crystal & symmetry & functional & n-type doping limit below the conduction-band bottom [eV] & p-type doping limit above the valence-band top [eV] \\
\hline
TcAs$_4$ & P$\bar{1}$, no. 2 & the study of doping limits (r2SCAN, against HSE06's band edges) & -0.14 & -2.59 \\
TiCd$_2$O$_4$ & Fd$\bar{3}$m, no. 227 & the study of doping limits (r2SCAN, against HSE06's band edges) & 0.48 & 1.22 \\
B$_6$As & R$\bar{3}$m, no. 166 & the study of doping limits (r2SCAN, against HSE06's band edges) & 0.148 & -0.86 \\
V$_2$PdO$_6$ & C2/c, no. 15 & the study of doping limits (r2SCAN, against HSE06's band edges) & -0.22 & 0.31 \\